crystal  space group  functional  result
ScZr3Mo8  R3m  r2SCAN  number of electrons in occupied 3d states per Sc atom 1.7; mean energy of the filled scandium 3d states measured from the Fermi level -1.30 eV; number of electrons in occupied 4d states per Zr atom 2.9; mean energy of the filled zirconium 4d states measured from the Fermi level -1.58 eV; number of electrons in occupied 4d states per Mo atom 5.3; mean energy of the filled molybdenum 4d states measured from the Fermi level -2.15 eV
SrSn2Te3  Pmc21  r2SCAN+rVV10  number of electrons in occupied 5s states per Sn atom 1.9; occupied Sn 5s band center relative to the valence band maximum -6.20 eV; number of electrons in occupied 5p states per Sn atom 2.0; number of electrons in occupied 5s states per Te atom 1.8; occupied Te 5s band center relative to the valence band maximum -11.09 eV; number of electrons in occupied 5p states per Te atom 4.6
NiNb4S8  P63/mmc  r2SCAN  number of electrons in occupied 3d states per Ni atom 8.5; mean energy of the filled nickel 3d states measured from the Fermi level -2.88 eV; number of electrons in occupied 4d states per Nb atom 4.1; number of electrons in occupied 3p states per S atom 4.4; mean energy of the filled sulfur 3p states measured from the Fermi level -3.66 eV
Pd2HfTe3  P21/m  r2SCAN+rVV10  number of electrons in occupied 4d states per Pd atom 9.3; mean energy of the filled palladium 4d states measured from the Fermi level -3.08 eV; number of electrons in occupied 5d states per Hf atom 3.0; mean energy of the filled hafnium 5d states measured from the Fermi level -2.54 eV; number of electrons in occupied 5s states per Te atom 1.8; mean energy of the filled tellurium 5s states measured from the Fermi level -11.22 eV
Y2CoRhAl4  Amm2  r2SCAN  number of electrons in occupied 4d states per Y atom 2.1; mean energy of the filled yttrium 4d states measured from the Fermi level -2.31 eV; number of electrons in occupied 3d states per Co atom 8.0; mean energy of the filled cobalt 3d states measured from the Fermi level -1.39 eV; number of electrons in occupied 4d states per Rh atom 8.5; mean energy of the filled rhodium 4d states measured from the Fermi level -2.93 eV
Sc3Co7Ga2  R-3m  r2SCAN  number of electrons in occupied 3d states per Sc atom 1.9; mean energy of the filled scandium 3d states measured from the Fermi level -2.13 eV; number of electrons in occupied 3d states per Co atom 7.8; mean energy of the filled cobalt 3d states measured from the Fermi level -2.44 eV; number of electrons in occupied 4s states per Ga atom 1.2; mean energy of the filled gallium 4s states measured from the Fermi level -7.27 eV
CaMg6In2  P4/mmm  r2SCAN  number of electrons in occupied 5s states per In atom 1.5; mean energy of the filled indium 5s states measured from the Fermi level -5.63 eV; number of electrons in occupied 5p states per In atom 3.4; mean energy of the filled indium 5p states measured from the Fermi level -1.98 eV
YC2  C2/m  r2SCAN  number of electrons in occupied 4d states per Y atom 1.8; mean energy of the filled yttrium 4d states measured from the Fermi level -3.44 eV; number of electrons in occupied 2p states per C atom 3.2; mean energy of the filled carbon 2p states measured from the Fermi level -5.47 eV
CaScIn  P63/mmc  r2SCAN  number of electrons in occupied 3d states per Sc atom 1.8; mean energy of the filled scandium 3d states measured from the Fermi level -1.18 eV; number of electrons in occupied 5s states per In atom 1.4; mean energy of the filled indium 5s states measured from the Fermi level -5.61 eV; number of electrons in occupied 5p states per In atom 3.3; mean energy of the filled indium 5p states measured from the Fermi level -1.52 eV
Ta3Rh  P4/mmm  r2SCAN  number of electrons in occupied 5d states per Ta atom 4.0; mean energy of the filled tantalum 5d states measured from the Fermi level -2.52 eV; number of electrons in occupied 4d states per Rh atom 8.2; mean energy of the filled rhodium 4d states measured from the Fermi level -3.56 eV
C4H2Cl2N4O2  C2/c  r2SCAN+rVV10  number of electrons in occupied 2p states per C atom 2.2; occupied C 2p band center relative to the valence band maximum -5.82 eV; number of electrons in occupied 1s states per H atom 0.5; occupied H 1s band center relative to the valence band maximum -7.47 eV; number of electrons in occupied 2p states per O atom 4.4; occupied O 2p band center relative to the valence band maximum -3.27 eV
Na3B6O10Cl  P212121  r2SCAN  number of electrons in occupied 2p states per B atom 1.1; occupied B 2p band center relative to the valence band maximum -5.32 eV; number of electrons in occupied 2p states per O atom 4.9; occupied O 2p band center relative to the valence band maximum -3.22 eV; number of electrons in occupied 3p states per Cl atom 5.8; occupied Cl 3p band center relative to the valence band maximum -0.26 eV
Zr2AuGa2  C2/m  r2SCAN  number of electrons in occupied 4p states per Ga atom 2.5; mean energy of the filled gallium 4p states measured from the Fermi level -2.82 eV
Ca5Rh3  P63/mcm  r2SCAN  number of electrons in occupied 4d states per Rh atom 9.1; mean energy of the filled rhodium 4d states measured from the Fermi level -1.59 eV
TiAuGa  P63/mmc  r2SCAN  number of electrons in occupied 4p states per Ga atom 2.7; mean energy of the filled gallium 4p states measured from the Fermi level -3.67 eV
Ti2MnPt  Fm-3m  r2SCAN  number of electrons in occupied 3d states per Ti atom 2.9; mean energy of the filled titanium 3d states measured from the Fermi level -2.26 eV; number of electrons in occupied 3d states per Mn atom 5.9; mean energy of the filled manganese 3d states measured from the Fermi level -2.16 eV; number of electrons in occupied 5d states per Pt atom 8.8; mean energy of the filled platinum 5d states measured from the Fermi level -4.74 eV